formula & symmetry & system & theory & remark & result \\
\hline
Sr4O3F2 & C2/m & - & DFT (r2SCAN) & - & bandgap pressure coefficient α$_P$ 50.1 meV/GPa; computed derivative of the band gap with respect to ln V -3.35 eV; computed a$_V$ (lowest direct gap) -3.38 eV; bulk modulus (K) 66.8 GPa \\
Ibam V6Si5(010) on P-31m CdAs2O6(10-10) & - & - & r2SCAN+rVV10 & this method failed a lab check: work of separation & work per unit area to separate the interface into two free surfaces 3.96 J/m2 \\
La5Ge2P2 & Cmce & - & r2SCAN+rVV10 & - & smallest germanium–germanium separation d$_{min}$ 2.72 Å; La–P nearest-neighbor distance 3.01 Å \\
NiScZnZr & F-43m & - & DFT (r2SCAN) & - & unscreened Drude plasma frequency ħω_p 3.43 eV; lowest volume plasmon energy E$_p$ 14.05 eV; solar absorptance at zero transmittance 47 %; light transmittance τ$_v$ of a 10 nm layer 32 %; interband ε$_2$ averaged over 800–2500 nm 32 \\
Ba4SnAt4 & C2/m & - & r2SCAN+rVV10 & - & hull distance 11 meV/atom; density 5.52 g/cc; E$_{form}$ (SOC) -1.385 eV/atom \\
Cu$_2$Mn$_3$Zn$_3$ & Immm & - & SevenNet-l3i5 (machine-learned potential) & - & V/N 13.1 Å³/atom \\
AlPd$_3$Si$_4$Sr$_2$ & P-4m2 & - & DFT (r2SCAN) & - & average Bader volume of Sr 17.3 Å³; average Bader volume of Pd 21.8 Å³; average Bader volume of Al 8.8 Å³; average Bader volume of Si 19.4 Å³ \\
AuLa$_2$Si$_3$Zn$_4$ & P-4m2 & - & DFT (r2SCAN) & - & unscreened Drude plasma frequency ħω_p 3.31 eV; minimum unscreened ħω_p over polarizations 1.38 eV; lowest volume plasmon energy E$_p$ 13.84 eV; solar absorptance at zero transmittance 43 %; light transmittance τ$_v$ of a 10 nm layer 18 %; energy width ΔE of the hyperbolic window 0.00 eV \\
alpha-quartz SiO2 & P3221 & F on O's site next to P on Si's site & hybrid DFT (HSE06) & - & complex binding energy for E$_F$ = E$_v$ + E$_g$/2 (energy released on pairing) 0.48 eV \\
HMgTe & C2/m & - & r2SCAN+rVV10 & - & hull distance 61 meV/atom; cohesive energy of the solid 2.85 eV/atom; density 3.30 g/cc; E$_{form}$ (SOC) -0.621 eV/atom \\
Al$_4$GaN$_5$ & I-4 & - & DFT (PBEsol) & doubtful & directional harmonic mean hole mass ⟨1/m$_h$*⟩⁻¹ 0.613 mₑ \\
erbium phosphate & No. 141 & missing Er atom, in the growth regime where the defect forms most readily & r2SCAN with HSE06 band edges & - & defect formation energy with E$_F$ halfway between the VBM and CBM -0.47 eV \\